crystal	space group	theory	remark	result
Pd2Fe7	P-31m	TM	doubtful: the cells may be in different spin or electronic states, so their differences needn't come from the stated change	cell volume V (9 atoms) 113.1 Å³
ZrPoO	P4/nmm	r2SCAN+rVV10	-	cell volume V (Z = 2) 126.4 Å³; volume per atom 21.07 Å³
Ge2C	I41/amd	DFT (r2SCAN)	-	cell volume V 182.5 Å³; number of atoms in the cell 12
MgYAu2Zn2	P-3m1	DFT (r2SCAN)	-	cell volume V (Z = 1) 113.5 Å³
RbTl3S4	P4/mcc	r2SCAN+rVV10	-	cell volume V 425.9 Å³; number of formula units Z 2; volume per atom 26.62 Å³
LiClO4	Pnma	DFT (r2SCAN)	-	cell volume V (Z = 4) 283.0 Å³
V3Mo3Sn2	R32	DFT (PBEsol)	-	cell volume V (hexagonal axes) 369.5 Å³; number of atoms in the cell 24
Sr2AlTaO6	P4/mmm	MACE-MPA-0 (machine-learned potential)	-	cell volume V 124.5 Å³; number of formula units Z 1; volume per atom 12.45 Å³
NbMo3C2N2	Pm	PET-MAD-S 1.6 (machine-learned potential)	-	cell volume V (8 atoms) 85.05 Å³; volume per atom 10.63 Å³
Be2Zn3CdSe4Te2	P1	r2SCAN+SOC	-	cell volume V (12 atoms) 281.8 Å³; volume per atom 23.48 Å³
4H-SiC	-	DFT (PBE)	-	cell volume V 83.87 Å³; number of formula units Z 4; volume per atom 10.48 Å³
RbCdCl3	Pnma	r2SCAN+rVV10	-	cell volume V 544.8 Å³; number of formula units Z 4; volume per atom 27.24 Å³
Li3Mg2FeO6	C2/m	r2SCAN+U	-	cell volume V (Z = 2) 210.0 Å³; volume per atom 8.750 Å³
β-HfB2O5	-	PBE0	-	cell volume V 271.0 Å³; number of atoms in the cell 32
K3NiS3	C2/m	DFT (r2SCAN)	-	cell volume V 774.2 Å³; number of formula units Z 4
LaFAt2	R3m	r2SCAN+D3(BJ)	-	cell volume V (hexagonal axes) 394.5 Å³; number of atoms in the cell 12
TaSiC2	R3m	DFT (PBEsol)	-	cell volume V (hexagonal axes) 146.1 Å³; number of atoms in the cell 12
AlGaCuO4	Cm	DFT (PBE)	-	cell volume V 149.2 Å³; number of formula units Z 2; volume per atom 10.65 Å³
WS2	R-3m	rVV10	-	cell volume V (hexagonal axes) 166.9 Å³; number of formula units Z 3
ZnSiAsP	Cc	r2SCAN+rVV10	-	cell volume V 319.4 Å³; number of formula units Z 4; volume per atom 19.96 Å³
W	-	LAK	-	cell volume V (2 atoms) 32.30 Å³
GaAlPSb	Cm	PET-OMAD-S (machine-learned potential)	-	cell volume V 386.8 Å³; number of formula units Z 4
La6As3PSe2	C2	SevenNet-0 (machine-learned potential)	-	cell volume V (Z = 2) 693.3 Å³
CdRh2In	Fm-3m	DFT (PBEsol)	-	cell volume V 256.0 Å³; number of atoms in the cell 16; volume per atom 16.00 Å³